DFT results

crystal; symmetry; system; theory; remark; result
yttrium pentaphosphide (YP5); P21/m, No. 11; Ge_P defect, Wyckoff position 4f (0.38, 0.59, 0.05); r²SCAN with HSE06 band edges; -; "transition level above valence band (0/-1) 0.05 eV; transition level below conduction band (0/-1) 0.65 eV"
BaMgPd2Ag2; P-3m1, No. 164; -; r²SCAN; -; volume 23 Å³/atom
AcFeNiGe2; I-4m2, No. 119; -; r²SCAN; -; formation energy -0.5 eV/atom
alpha-SrSiO3; C2/c; at 300 K; r²SCAN; -; "median free path (heat carriers) 29 nm; median speed (heat carriers) 3.1 km/s; median lifetime (heat carriers) 7.2 ps"
Ba2MnZrSe5; Cmc21, No. 36; -; r²SCAN+rVV10; -; volume 28 Å³/atom
KYb(BH4)4; C2/c, No. 15; -; r²SCAN and HSE06; -; "strongest infrared line 2299 cm-1; strongest infrared line's intensity 434 km/mol; total infrared intensity 5008 km/mol; highest polar longitudinal frequency 2592 cm-1"
TlGd(SeO4)2; P-3m1, No. 164; -; r²SCAN; -; magnetisation 0.36 T
TiMnSb; P4/nmm, No. 129; -; r²SCAN; -; formation energy -0.4 eV/atom
MnCo2Al4; R-3m; -; GGA-PBEsol; not the ground state; volume 13 Å³/atom
Ni13Cu3; Amm2; -; r²SCAN; -; "plasma frequency 5.78 eV; rms Fermi velocity 3.32 ×10⁵ m/s; resistivity times mean free path 8.15 ×10⁻¹⁶ Ω m²; lowest plasma frequency 5.70 eV; highest plasma frequency 5.84 eV; resistivity times mean free path along best axis 7.69 ×10⁻¹⁶ Ω m²"
LiBH4; P42/m; (001) surface; r²SCAN; perhaps lowered by a distortion; surface energy 0.1 J/m2
Ti5Al2C3; R-3m, No. 166; Ru_Al defect, substitution level 1/8; r²SCAN+rVV10; -; density of states within about 0.4 eV of the Fermi level 0.436 states/eV per atom